DFT results

Calculations on BaRh$_2$Sb$_2$ [#139] with r²SCAN+rVV10 yield a magnetic moment per formula unit of 0.00 μB.
Calculations on Ca$_2$CdP$_2$ [#36] with DFT (r2SCAN) yield a magnetic moment per formula unit of 0.00 μB.